orthorhombic FeNiP (space group Pnma, no. 62) by PBE -> ρ_calc 7.31 g/cc, energy relative to the most stable decomposition products 6 meV/atom, crystal binding energy relative to isolated atoms 4.88 eV/atom, DOS at the Fermi level 0.39 per eV per atom
NbAs (space group P63/mmc) by PBEsol -> ρ_calc 8.018 g/cc, average nearest-neighbor distance 2.622 Å, a-axis lattice constant 3.393 Å, cell length c 6.974 Å, ⟨d⟩ from the As site to its 6 NNs 2.622 Å; vs lab value: NbAs (tetragonal, I41md): density 7.93 g/cm³
trigonal copper chromium diselenide (CuCrSe₂) (space group P3̄m1, no. 164) by r2SCAN+rVV10 -> ρ_calc 6.57 g/cc, energy relative to the most stable decomposition products 88 meV/atom, crystal binding energy relative to isolated atoms 3.85 eV/atom, DOS at the Fermi level 0.04 per eV per atom
SrCaCu2O4 (space group Amm2) by rev-vdW-DF2 -> ρ_calc 4.91 g/cc, energy relative to the most stable decomposition products 44 meV/atom, DOS at the Fermi level 0.18 per eV per atom
Cu3PS4 (space group I-42m) by r2SCAN -> ρ_calc 4.23 g/cc, crystal binding energy relative to isolated atoms 3.73 eV/atom
tetragonal Fe₃Ir₃Ga₂ (space group P4/mmm, no. 123) by r2SCAN -> ρ_calc 13.85 g/cc, energy relative to the most stable decomposition products 12 meV/atom, crystal binding energy relative to isolated atoms 5.44 eV/atom, DOS at the Fermi level 0.27 per eV per atom
CeThO4 (space group P4/mmm) by r2SCAN+rVV10 -> ρ_calc 8.67 g/cc, energy relative to the most stable decomposition products 9 meV/atom, crystal binding energy relative to isolated atoms 7.68 eV/atom
triclinic Bi₂GeTeO₈ (space group P1̄, no. 2) by PBEsol -> ρ_calc 8.44 g/cc
Co3B (space group I-4) by r2SCAN -> ρ_calc 8.49 g/cc, crystal binding energy relative to isolated atoms 5.20 eV/atom, DOS at the Fermi level 0.72 per eV per atom; vs lab value: Co3B (orthorhombic, Pnma): density 8.13 g/cm³
chalcopyrite copper aluminum disulfide by r2SCAN+rVV10 -> ρ_calc 3.54 g/cc, energy relative to the most stable decomposition products -54 meV/atom, crystal binding energy relative to isolated atoms 4.47 eV/atom; vs lab value: density 3.45 g/cm³
cubic cesium oxide (Cs₂O) (space group Fm3̄m, no. 225) by r2SCAN+rVV10 -> ρ_calc 5.21 g/cc, crystal binding energy relative to isolated atoms 2.60 eV/atom; vs lab value: Cs2O (R-3m): cohesive energy 723 kJ/mol (atomization energy of the solid); Cs2O (hexagonal, R-3m): density 4.65 g/cm³ (298 K)
cubic NiCu₃ (space group Pm3̄m, no. 221) by PBEsol -> ρ_calc 9.414 g/cc, average nearest-neighbor distance 2.496 Å, a-axis lattice constant 3.530 Å, ⟨d⟩ from the Ni site to its 12 NNs 2.496 Å
orthorhombic Ag₂Hg₃S₄ (space group I222, no. 23) by r2SCAN -> ρ_calc 6.81 g/cc, energy relative to the most stable decomposition products 43 meV/atom, crystal binding energy relative to isolated atoms 2.26 eV/atom
hexagonal Sr₂PtGaGe₂ (space group P6̄m2, no. 187) by PBEsol -> ρ_calc 6.72 g/cc, DOS at the Fermi level 0.30 per eV per atom
orthorhombic Na₂(ClO₄)F (space group Ima2, no. 46) by r2SCAN -> ρ_calc 2.42 g/cc, energy relative to the most stable decomposition products 93 meV/atom, crystal binding energy relative to isolated atoms 3.14 eV/atom
Rb2NaBa2BiI4 (space group P2/m) by r2SCAN -> ρ_calc 4.07 g/cc, crystal binding energy relative to isolated atoms 2.99 eV/atom